First-principles data

At the PET-OMAD-S (machine-learned potential) level, RuGe (Pm-3m) shows a volume of the conventional unit cell (Z = 1) of 26.91 Å³ and a volume per atom of 13.46 Å³.
At the LDA level, AlIn₅P₆ (P3m1) shows a cell volume V of 287.7 Å³, a number of formula units Z of 1 and a volume per atom of 23.97 Å³.
At the r2SCAN+rVV10 level, VSiSe₃ (R-3) shows a unit cell volume (hexagonal axes) of 664.2 Å³ and a number of formula units Z of 6.
According to PET-OMat-S (machine-learned potential), ordered In₀.₇₅Ga₀.₂₅Te₀.₅Se₀.₅ (F222) has a cell volume of 975.1 Å³ and a number of atoms in the cell of 32.